DFT results

* Mg2I3Br in C2/m, no. 12: HSE06 calculated band-gap energy 4.37 eV
* Ba2Ag2Cu2SeS3 in Cm: DD-RSH-CAM calculated band-gap energy 2.46 eV
* TaNi7 in Fm-3m, no. 225: r²SCAN-L calculated band-gap energy 0.00 eV
* Pt2Cu2Mn in R-3m, no. 166, on the lattice of Pt2Cu2Al: HISS calculated band-gap energy 0.00 eV
* K2NiCl5 in I4mm, no. 107: r²SCAN50 calculated band-gap energy 2.95 eV
* Cs2PdH2 in Pnnm, no. 58: r2SCAN calculated band-gap energy 2.07 eV
* Sr2CdH6 in I4/mmm, no. 139, on the lattice of Ba2CdH6: r2SCAN calculated band-gap energy 1.41 eV
* Pb13O10Br6 in C2/c: r2SCAN calculated band-gap energy 2.45 eV
* RbMn2PuBr8 in P-3: HSE06 calculated band-gap energy 3.20 eV
* CaTi2Ir3 in P4/mmm: r2SCAN calculated band-gap energy 0.00 eV
* Pd3In in Pm-3m, no. 221, +3.6% biaxial strain in the (110) plane: GW (G0W0@PBEsol) calculated band-gap energy 0.00 eV
* Sr2Ag2NiO2Se2 in I4/mmm, no. 139: HSE06 calculated band-gap energy 1.71 eV
* Ba3ThS7 in Imm2, no. 44: r²SCAN+rVV10 calculated band-gap energy 2.10 eV
* AuSbS3 in Pbcm, no. 57: r²SCAN+rVV10 calculated band-gap energy 0.54 eV
* CsMnCr2O8 in P-1, no. 2: HSE06 calculated band-gap energy 2.71 eV
* stannite Cu2HgGeS4 in I-42m, +1% biaxial strain in the (110) plane: LDA calculated band-gap energy 0.00 eV [experimental value: unstrained Cu2HgGeS4 (high-temperature orthorhombic, Pmn21): band gap 1.6 eV]
* GdAgSe2 in I41md, no. 109, at 6 GPa: HSE06 calculated band-gap energy 0.90 eV
* Zr3Nb2N5 in C2/m, no. 12: vdW-DF-C09 calculated band-gap energy 0.00 eV
* Hf2TiCu in P4/mmm, no. 123: r2SCAN calculated band-gap energy 0.00 eV
* Pb2PuCl8 in C2/m, no. 12: HSE06 calculated band-gap energy 2.26 eV
* Ca4Ti3O10 in I4/mmm, no. 139: HSE06 calculated band-gap energy 3.37 eV
* Li15Nb16O48 in R3: r2SCAN calculated band-gap energy 0.00 eV
* YGe3 in Cmcm, no. 63, -1% biaxial strain in the (100) plane: PBEsol calculated band-gap energy 0.00 eV
* BeS in P-3m1, no. 164, -3% biaxial strain in the (0001) plane: HSE06+D3 calculated band-gap energy 4.48 eV [experimental value: unstrained BeS (F-43m): band gap 5.5 eV]